Simulation summary

Calculations on AgMg2Nb2O8 (P-1) with r2SCAN shifted to the HSE06 gap yield a refractive index n (λ → ∞) of 2.18, a high-frequency dielectric constant of 4.73, an optical constant n at 589 nm of 2.44, a long-wavelength Δn of 0.260, a refractive-index anisotropy at 589 nm of 0.436 and a direct-transition absorption onset at α = 1 × 10⁴ cm⁻¹ of 2.13 eV. With r²SCAN, we obtain for DyAgSi (dysprosium silver silicide) (P-62m) an enthalpy of formation of -0.65 eV/atom. With r²SCAN, we obtain for the V-Al compound V₅Al (Cmmm) (under 15 GPa pressure) a DOS near EF (about ±0.2 eV) of 0.871 states/eV per atom. With r2SCAN+rVV10, we obtain for Na₂UHf₂Se₆ (sodium uranium hafnium selenide) (C2/m) a local magnetic moment on U of 2.46 μB and a local magnetic moment on Hf of 0.16 μB.